| Crystal | Symmetry | Case | Method | Remark | Result | measured |
|---|---|---|---|---|---|---|
| a-Sn-Ge-O (cation ratio Sn:Ge = 70:30) | - | - | r²SCAN+rVV10 | a learned potential made the glass | vibrational contribution to the entropy at room temperature 2.32 k_B per atom; zero-point energy per atom 72.0 meV atom⁻¹ | - |
| Co8Ru | I4/mmm | - | PBEsol+DMFT | - | electronic heat capacity coefficient 95.67 mJ/(mol K²) | - |
| BiO₃Y | Pnma, No. 62 | - | r²SCAN | - | S_vib(50 K) 13.0 J/(mol K); S_vib(100 K) 39.0 J/(mol K); S_vib(200 K) 89.0 J/(mol K); S_vib(298 K) 128.0 J/(mol K); S_vib(600 K) 207.5 J/(mol K); S_vib(1000 K) 269.5 J/(mol K) | - |
| Sc2NiGe3 | Cm | - | r²SCAN | - | E_above_hull 82 meV atom⁻¹; cohesive energy 4.70 eV/atom; DOS at the Fermi level 0.60 per eV per atom; bare linear specific-heat coefficient γ_b 8.52 mJ/(mol K²); density ρ 6.06 g/cm³ | - |
| Ga₆NiY | P4/mmm, No. 123 | - | r²SCAN | - | E_above_hull 20 meV atom⁻¹; cohesive energy 3.65 eV/atom; DOS at the Fermi level 0.23 per eV per atom; bare linear specific-heat coefficient γ_b 4.32 mJ/(mol K²); density ρ 6.82 g/cm³ | - |
| francisite-type ClCu₃ErO₈Se₂ | - | - | r²SCAN | - | heat capacity C_v at 50 K 72 J/(mol K); heat capacity C_v at 100 K 148 J/(mol K); heat capacity C_v at 200 K 242 J/(mol K); heat capacity C_v at 298 K 292 J/(mol K); heat capacity C_v at 600 K 348 J/(mol K); heat capacity C_v at 1000 K 364 J/(mol K) | - |
| Al₄FeIr₃ | P4/mmm, No. 123 | - | r²SCAN | - | E_above_hull 26 meV atom⁻¹; cohesive energy 5.89 eV/atom; DOS at the Fermi level 0.21 per eV per atom; bare linear specific-heat coefficient γ_b 3.92 mJ/(mol K²); density ρ 11.91 g/cm³; ΔE_f with SOC -0.824 eV/atom | - |
| C₁₆H₁₀CdN₆S₂ | P1̄, No. 2 | - | r²SCAN+rVV10 | - | S_vib(50 K) 49 J/(mol K); S_vib(100 K) 140 J/(mol K); S_vib(200 K) 290 J/(mol K); S_vib(298 K) 420 J/(mol K); S_vib(600 K) 752 J/(mol K); S_vib(1000 K) 1082 J/(mol K) | - |
| Mn₁₂Sn₅ | R32, No. 155 | in the Mn₁₂Ge₅ lattice | PBEsol+DMFT | - | electronic heat capacity coefficient 176.8 mJ/(mol K²) | - |
| ScTi₃ | P6₃/mmc, No. 194 | - | PBEsol+DMFT | - | electronic heat capacity coefficient 11.008 mJ/(mol K²) | - |
| As₃Ba₆O | Cmc2₁, No. 36 | - | r²SCAN+rVV10 | - | E_above_hull 73 meV atom⁻¹; cohesive energy 4.07 eV/atom; DOS at the Fermi level 0.27 per eV per atom; bare linear specific-heat coefficient γ_b 6.3 mJ/(mol K²); density ρ 4.64 g/cm³ | - |
| WC-type CMo | - | (0001) biaxial strain, ε = -0.75% | PBEsol+DMFT | - | electronic heat capacity coefficient 0.998 mJ/(mol K²) | unstrained CMo (phase not stated): Sommerfeld coefficient 4.4 mJ/(mol K²) (nearly stoichiometric, composition closest to 1:1) |
| amorphous In53Ga28Sn12Hf7 oxide | - | - | r²SCAN+rVV10 | a learned potential made the glass | vibrational contribution to the entropy at room temperature 2.54 k_B per atom; zero-point energy per atom 64.6 meV atom⁻¹ | - |
| ordered Ge₀.₅Sn₀.₅O₂ | P2/c, No. 13 | - | r²SCAN | - | lowest optical phonon frequency at Γ (imaginary shown as negative) 158.2 cm^-1; mean linear thermal expansivity at room temperature 4.401 ×10⁻⁶ K⁻¹; Grüneisen constant γ at room temperature 1.075; C_p at room temperature 53.16 J/(mol K); entropy at 298.15 K 45.09 J/(mol K) | - |
| ordered Zr₀.₅Ti₂.₅N₂ | C2/m, No. 12 | - | r²SCAN, quasi-harmonic to first order, at constant pressure, with the electrons' part, if any | - | r2SCAN-calculated heat capacity Cp at room temperature 99.5 J/(mol K) | - |
| PtSbY | F4̄3m, No. 216 | - | r²SCAN | - | heat capacity C_v at 50 K 29.7 J/(mol K); heat capacity C_v at 100 K 55.8 J/(mol K); heat capacity C_v at 200 K 69.0 J/(mol K); heat capacity C_v at 298 K 72.3 J/(mol K); heat capacity C_v at 600 K 74.1 J/(mol K); heat capacity C_v at 1000 K 74.7 J/(mol K) | - |
| CaPd₇ | Fm3̄m, No. 225 | - | r²SCAN | - | E_above_hull 4 meV atom⁻¹; cohesive energy 4.13 eV/atom; DOS at the Fermi level 1.44 per eV per atom; bare linear specific-heat coefficient γ_b 27.20 mJ/(mol K²); density ρ 10.32 g/cm³ | - |
| Ge₄Mn₁₂N₃ | P4/m, No. 83 | - | r²SCAN | - | E_above_hull 7 meV atom⁻¹; cohesive energy 3.95 eV/atom; DOS at the Fermi level 0.52 per eV per atom; bare linear specific-heat coefficient γ_b 23.6 mJ/(mol K²); density ρ 6.55 g/cm³ | - |
| Ga₄O₉Sr₃ | P1̄, No. 2 | - | r²SCAN | - | heat capacity C_v at 50 K 64 J/(mol K); heat capacity C_v at 100 K 152 J/(mol K); heat capacity C_v at 200 K 258 J/(mol K); heat capacity C_v at 298 K 314 J/(mol K); heat capacity C_v at 600 K 371 J/(mol K); heat capacity C_v at 1000 K 389 J/(mol K) | - |
| AmLi₄Sb₂ | R3̄m, No. 166 | - | r²SCAN | - | E_above_hull 13 meV atom⁻¹; cohesive energy 2.79 eV/atom; DOS at the Fermi level 0.12 per eV per atom; bare linear specific-heat coefficient γ_b 1.96 mJ/(mol K²); density ρ 5.49 g/cm³; ΔE_f with SOC -0.819 eV/atom | - |
| Ta6Ga5 | P63/mmc | - | r²SCAN | - | E_above_hull 82 meV atom⁻¹; cohesive energy 5.89 eV/atom; DOS at the Fermi level 0.46 per eV per atom; bare linear specific-heat coefficient γ_b 11.9 mJ/(mol K²); density ρ 12.81 g/cm³; ΔE_f with SOC -0.265 eV/atom | - |
| Ag₂BaSb₂ | I4/mmm, No. 139 | - | r²SCAN+rVV10 | - | E_above_hull 31 meV atom⁻¹; cohesive energy 3.38 eV/atom; DOS at the Fermi level 0.36 per eV per atom; bare linear specific-heat coefficient γ_b 4.25 mJ/(mol K²); density ρ 7.28 g/cm³; ΔE_f with SOC -0.552 eV/atom | - |
| amorphous Ni72Pt28 | - | - | r²SCAN | a learned potential made the glass | vibrational contribution to the entropy at room temperature 4.17 k_B per atom; zero-point energy per atom 30.8 meV atom⁻¹ | - |
| Ba₃S₇V₂ | P6₃, No. 173 | - | r²SCAN+rVV10 | - | S_vib(50 K) 54 J/(mol K); S_vib(100 K) 145 J/(mol K); S_vib(200 K) 295 J/(mol K); S_vib(298 K) 400 J/(mol K); S_vib(600 K) 599 J/(mol K); S_vib(1000 K) 749 J/(mol K) | - |
| As₂CaCo₂ | I4/mmm, No. 139 | - | PBEsol+DMFT | - | electronic heat capacity coefficient 28.870 mJ/(mol K²) | - |
| a-Se-In-Ge (19 at.% In and 13 at.% Ge, balance Se) | - | - | r²SCAN+rVV10 | a learned potential made the glass | vibrational contribution to the entropy at room temperature 4.98 k_B per atom; zero-point energy per atom 25.8 meV atom⁻¹ | - |
| Ag₃AuSr₂ | Fmmm, No. 69 | - | r²SCAN | - | E_above_hull 15 meV atom⁻¹; cohesive energy 3.02 eV/atom; DOS at the Fermi level 0.34 per eV per atom; bare linear specific-heat coefficient γ_b 4.80 mJ/(mol K²); density ρ 7.33 g/cm³; ΔE_f with SOC -0.414 eV/atom | - |
| V2Mo2Al3 | R-3m | - | r²SCAN | - | cohesive energy 4.72 eV/atom; DOS at the Fermi level 0.85 per eV per atom; bare linear specific-heat coefficient γ_b 14.07 mJ/(mol K²); density ρ 6.15 g/cm³ | - |
| Ga₃Hf₄Nb | I4/mcm, No. 140 | - | r²SCAN | - | E_above_hull 25 meV atom⁻¹; cohesive energy 5.55 eV/atom; DOS at the Fermi level 0.70 per eV per atom; bare linear specific-heat coefficient γ_b 13.20 mJ/(mol K²); density ρ 11.29 g/cm³; ΔE_f with SOC -0.502 eV/atom | - |
| Au₂Ba₆NS | P2₁/c, No. 14 | - | r²SCAN+rVV10 | - | E_above_hull 70 meV atom⁻¹; cohesive energy 3.81 eV/atom; DOS at the Fermi level 0.71 per eV per atom; bare linear specific-heat coefficient γ_b 16.8 mJ/(mol K²); density ρ 6.04 g/cm³; ΔE_f with SOC -0.926 eV/atom | - |
| CdInSbS | R3m | - | r²SCAN+rVV10 | - | E_above_hull 70 meV atom⁻¹; cohesive energy 2.89 eV/atom; DOS at the Fermi level 0.007 per eV per atom; bare linear specific-heat coefficient γ_b 0.072 mJ/(mol K²); density ρ 5.28 g/cm³; ΔE_f with SOC -0.423 eV/atom | - |
| CaAg8Al4 | I4/mmm | - | r²SCAN | - | E_above_hull 0.0 meV atom⁻¹; cohesive energy 3.22 eV/atom; DOS at the Fermi level 0.26 per eV per atom; bare linear specific-heat coefficient γ_b 7.9 mJ/(mol K²); density ρ 7.28 g/cm³ | - |